Ti4N3 (R-3m); DFT-r2SCAN; heat capacity at 50 K and constant volume: 6.3 J/(mol K); heat capacity at 100 K and constant volume: 39.2 J/(mol K); heat capacity at 200 K and constant volume: 98.0 J/(mol K); heat capacity at 298 K and constant volume: 130.2 J/(mol K); heat capacity at 600 K and constant volume: 161.0 J/(mol K); heat capacity at 1000 K and constant volume: 169.4 J/(mol K)
ZrRhGe2 (Pbam); DFT-r2SCAN; energy above the convex hull: 8 meV/atom; cohesive energy of the solid: 5.47 eV per atom; electronic density of states at the Fermi level N(E_F): 0.59 per eV per atom; bare linear specific-heat coefficient γ_b: 5.60 mJ/(mol K²); D_calc: 8.56 g/cm3
BiSc2As (No. 166); DFT-r2SCAN; energy above the convex hull: 31 meV/atom; cohesive energy of the solid: 4.49 eV per atom; electronic density of states at the Fermi level N(E_F): 0.18 per eV per atom; bare linear specific-heat coefficient γ_b: 1.76 mJ/(mol K²); D_calc: 6.57 g/cm3; formation energy with SOC: -1.186 eV per atom
purple plague (Al2Au) (No. 225); DFT-r2SCAN; specific heat capacity at room temperature: 0.279 kJ/(kg K); C_el: 0.6 J/(mol K)
Hg2KFr3F9 (No. 164); DFT-r2SCAN; energy above the convex hull: 9 meV/atom; electronic density of states at the Fermi level N(E_F): 0.20 per eV per atom; bare linear specific-heat coefficient γ_b: 7.2 mJ/(mol K²); D_calc: 6.95 g/cm3; formation energy with SOC: -2.282 eV per atom
NiPdP (No. 189); PBEsol+DMFT; electronic specific heat coefficient C_el/T: 4.839 mJ/(mol K²)
Fe2Sc2Si2C (No. 12); DFT-r2SCAN; energy above the convex hull: 0.0 meV/atom; cohesive energy of the solid: 5.49 eV per atom; electronic density of states at the Fermi level N(E_F): 0.36 per eV per atom; bare linear specific-heat coefficient γ_b: 5.88 mJ/(mol K²); D_calc: 4.71 g/cm3
antifluorite Li2Te (Fm-3m); DFT-r2SCAN; heat capacity at 50 K and constant volume: 18.0 J/(mol K); heat capacity at 100 K and constant volume: 37.5 J/(mol K); heat capacity at 200 K and constant volume: 60.0 J/(mol K); heat capacity at 298 K and constant volume: 67.5 J/(mol K); heat capacity at 600 K and constant volume: 72.9 J/(mol K); heat capacity at 1000 K and constant volume: 74.1 J/(mol K)
CrSb7As24Te48 (No. 8); a learned potential, harmonic, on a structure that the potential relaxed and DFT didn't; upper edge divided by lower edge of the lowest-frequency gap in the phonon spectrum computed with a machine-learning force field (1 without a gap): 1.06; zero-point vibrational energy (ZPVE) from a machine-learning interatomic potential: 19.9 meV/atom; vibrational contribution to the entropy at T = 298 K (ML potential): 3608 J/(mol K)
Co3Mn (No. 139); DFT-r2SCAN; energy above the convex hull: 146 meV/atom; cohesive energy of the solid: 4.32 eV per atom; electronic density of states at the Fermi level N(E_F): 0.62 per eV per atom; bare linear specific-heat coefficient γ_b: 5.88 mJ/(mol K²); D_calc: 8.21 g/cm3
Ni21Si2B6 (No. 225); DFT-r2SCAN; energy above the convex hull: 12 meV/atom; cohesive energy of the solid: 5.27 eV per atom; electronic density of states at the Fermi level N(E_F): 0.54 per eV per atom; bare linear specific-heat coefficient γ_b: 36.8 mJ/(mol K²); D_calc: 8.19 g/cm3
AuLa5S4 (No. 12); r²SCAN+rVV10; energy above the convex hull: 47 meV/atom; cohesive energy of the solid: 5.83 eV per atom; electronic density of states at the Fermi level N(E_F): 0.71 per eV per atom; bare linear specific-heat coefficient γ_b: 16.7 mJ/(mol K²); D_calc: 6.46 g/cm3; formation energy with SOC: -2.108 eV per atom
HfIrSn (F-43m); DFT-PBEsol; lowest zone-center optical phonon frequency (negative if imaginary): 141.9 cm^-1; coefficient of linear expansion at room temperature averaged over the three principal axes: 6.950 10⁻⁶/K; Grüneisen parameter at room temperature: 1.681; C_P(T = 300 K): 75.63 J/(mol K); entropy at 298.15 K: 120.78 J/(mol K)
Ga2Zn2Ag3 (No. 12); DFT-r2SCAN; energy above the convex hull: 51 meV/atom; cohesive energy of the solid: 2.45 eV per atom; electronic density of states at the Fermi level N(E_F): 0.29 per eV per atom; bare linear specific-heat coefficient γ_b: 4.76 mJ/(mol K²); D_calc: 8.66 g/cm3
MgCa2GeN (No. 123); DFT-r2SCAN; energy above the convex hull: 79 meV/atom; cohesive energy of the solid: 3.69 eV per atom; electronic density of states at the Fermi level N(E_F): 0.36 per eV per atom; bare linear specific-heat coefficient γ_b: 4.20 mJ/(mol K²); D_calc: 3.21 g/cm3
B28Co60Ni12 metallic glass; DFT-r2SCAN (remark: a learned potential made the glass); vibrational entropy (300 K): 2.81 k_B per atom; zero-point energy: 53.3 meV/atom